DFT results

crystal, space group, method, result
orthorhombic KNaAgSeCl, Cmc21, r²SCAN+rVV10, unit-cell volume (Z = 4) 514.2 Å³
triclinic Cs4Ag2VAsTe8, P-1, r²SCAN+rVV10, unit-cell volume (32 atoms) 1231 Å³
Al2PSb, P-4m2, GGA-PBEsol, unit-cell volume (4 atoms) 98.23 Å³; volume per atom 24.56 Å³
Mg6Ni16As7, Fm-3m, GGA-PBE, unit-cell volume (Z = 4) 1532 Å³
trigonal ordered Ga0.5Al0.5N, P3m1, PET-OMat-S (machine-learned potential), unit-cell volume 89.48 Å³; number of atoms in the cell 8
monoclinic ordered In0.75Ga0.25Sb, Cm, GGA-PBE, unit-cell volume (16 atoms) 557.7 Å³
tetragonal Ta2CN, P4/nmm, GGA-PBE, unit-cell volume (Z = 2) 88.27 Å³
triclinic Lu2HgSiO6, P-1, r²SCAN+rVV10, unit-cell volume (Z = 2) 259.0 Å³; volume per atom 12.95 Å³
tetragonal HoPt8, I4/mmm, r²SCAN, unit-cell volume 288.5 Å³; number of formula units Z 2
monoclinic Ba3V4(PO4)6, P21, r²SCAN+U, unit-cell volume 978.3 Å³; number of atoms in the cell 74
trigonal CaBi2O6, P-31m, r²SCAN+rVV10, unit-cell volume 130.6 Å³; number of atoms in the cell 9
monoclinic GaAlSe3, Cc, r²SCAN, unit-cell volume (Z = 4) 502.9 Å³; volume per atom 25.15 Å³
monoclinic AgNb3O8, C2/c, r²SCAN, unit-cell volume 602.5 Å³; number of formula units Z 4; volume per atom 12.55 Å³
LiZnPO4, I-4, MS-PBEl, unit-cell volume (Z = 2) 171.4 Å³
tetragonal ScOI, P4/m, HSE, unit-cell volume (Z = 8) 807.4 Å³; volume per atom 33.64 Å³
monoclinic Pb2SO4F2, C2/c, GGA-PBEsol, unit-cell volume 517.1 Å³; number of atoms in the cell 36
monoclinic Pt3Ga2Sb2, C2/m, PET-OMat-S (machine-learned potential), unit-cell volume 286.3 Å³; number of atoms in the cell 14
cubic La3Ag3Bi4, I-43d, MACE-MPA-0 (machine-learned potential), unit-cell volume (Z = 4) 1133 Å³
orthorhombic YLuRu4Ge2Si2, Amm2, GGA-PBEsol, unit-cell volume (Z = 2) 331.6 Å³
Fr2AsOCl4F, I4mm, r²SCAN, unit-cell volume (Z = 2) 531.9 Å³
hexagonal MgO, P63/mmc, GGA-PBEsol, unit-cell volume 71.65 Å³; number of formula units Z 2; volume per atom 17.91 Å³
trigonal CoPO4, P3121, r²SCAN, unit-cell volume (Z = 3) 242.3 Å³; volume per atom 13.46 Å³
MgZnO2, Pmmn, optB88-vdW, unit-cell volume 78.49 Å³; number of atoms in the cell 8
hexagonal Ti2Si, P63/mmc, HISS, unit-cell volume 87.89 Å³; number of formula units Z 2
hexagonal Ca2Pt9Cu2B4, P6/mmm, GGA-PBE, unit-cell volume (Z = 1) 276.9 Å³; volume per atom 16.29 Å³
monoclinic SrSnS2, P21/c, GGA-PBEsol, unit-cell volume 407.0 Å³; number of formula units Z 4
monoclinic Sc2InSbTe6, Cm, r²SCAN+D3(BJ), unit-cell volume 626.6 Å³; number of formula units Z 2; volume per atom 31.33 Å³
triclinic GeMoO4, P-1, r²SCAN, unit-cell volume (36 atoms) 365.8 Å³; volume per atom 10.16 Å³
cubic Cs2Pb2S3, I213, r²SCAN+rVV10, unit-cell volume 1142 Å³; number of atoms in the cell 28
trigonal Ba3Fe4WO12, P312, r²SCAN+U, unit-cell volume 353.6 Å³; number of atoms in the cell 20
Hg2PCl, P3m1, GGA-PBEsol, unit-cell volume 112.0 Å³; number of atoms in the cell 4
orthorhombic NaHfOBr3, Cmmm, r²SCAN, unit-cell volume 649.7 Å³; number of atoms in the cell 24